Simulation summary

Hg₃TeSe₂ in Cmc2₁, No. 36 by Stillinger-Weber (force field) -> conventional cell volume 717.4 Å³, number of formula units Z 4
Hf₃NbC₄ in P4/mmm, No. 123 by SCAN -> conventional cell volume (8 atoms) 96.08 Å³